First-principles data

1. YP3O9 (yttrium polyphosphate) in #9: r²SCAN P_sp 1.6 μC cm⁻², switching energy barrier ΔE (upper limit) 5.8 meV per atom, upper bound on the polar well depth 5.8 meV per atom, upper bound on the theoretical polarization switching field 68.9 MV/cm, E_nonpolar − E_polar 5.8 meV per atom
2. CaGa4O7 in Pmn21: r²SCAN P_sp 83.4 μC cm⁻², switching energy barrier ΔE (upper limit) 64.5 meV per atom, upper bound on the polar well depth -19.8 meV per atom, upper bound on the theoretical polarization switching field 30.1 MV/cm, E_nonpolar − E_polar -19.8 meV per atom